Simulation summary

r²SCAN+rVV10 run on Y4PtTeSe2 in P2/m finished: density of states at the Fermi energy = 0.55 per eV per atom
r²SCAN run on Mg2Pt2Zn in Immm finished: density of states at the Fermi energy = 0.29 per eV per atom
r²SCAN run on CaPt3In2 in P6/mmm finished: density of states at the Fermi energy = 0.29 per eV per atom
r²SCAN run on MnFe4SiB2 in I4/mcm finished: density of states at the Fermi energy = 0.49 per eV per atom
r²SCAN run on Sc2Co5InSi2 in P4/mbm finished: density of states at the Fermi energy = 0.37 per eV per atom
r²SCAN+rVV10 run on Sn6As2Se3S in C2/m finished: density of states at the Fermi energy = 0.39 per eV per atom
r²SCAN run on DyCu2Ge2 in I4/mmm finished: density of states at the Fermi energy = 0.22 per eV per atom
r²SCAN run on Sc2SnO2 in I4/mmm finished: density of states at the Fermi energy = 0.17 per eV per atom
r²SCAN run on La8RhGe5 in I-4 finished: density of states at the Fermi energy = 0.40 per eV per atom
r²SCAN run on PrNi2As2 in P4/nmm finished: density of states at the Fermi energy = 0.35 per eV per atom
r²SCAN run on Sr2MgAl3 in R-3m finished: density of states at the Fermi energy = 0.52 per eV per atom
r²SCAN run on La3CoGa3Sn2 in P-62m finished: density of states at the Fermi energy = 0.40 per eV per atom
r²SCAN run on Hf2NiGe in P21/m finished: density of states at the Fermi energy = 0.61 per eV per atom
r²SCAN run on Y3TaPt12 in P4/mmm finished: density of states at the Fermi energy = 0.43 per eV per atom
r²SCAN run on MnIr3 in P6_3/mmc finished: density of states at the Fermi energy = 0.95 per eV per atom
r²SCAN run on Ag6ThF12 in R-3 finished: density of states at the Fermi energy = 0.54 per eV per atom
r²SCAN run on YNiRu2C in P4/mmm finished: density of states at the Fermi energy = 0.32 per eV per atom
r²SCAN run on Y4Rh9Ga5 in R-3m finished: density of states at the Fermi energy = 0.47 per eV per atom
r²SCAN run on CaNb2Al4 in I4/mmm finished: density of states at the Fermi energy = 0.77 per eV per atom
r²SCAN run on Ta4Ir5Al in Pmmm finished: density of states at the Fermi energy = 0.62 per eV per atom
r²SCAN run on Ag6InGa2 in P-1 finished: density of states at the Fermi energy = 0.22 per eV per atom
r²SCAN run on Sc6C2Se3S in C2/m finished: density of states at the Fermi energy = 0.34 per eV per atom
r²SCAN run on YCoRuSi2 in I-4m2 finished: density of states at the Fermi energy = 0.37 per eV per atom
r²SCAN run on Sr2Pd6CuGe in C2/m finished: density of states at the Fermi energy = 0.34 per eV per atom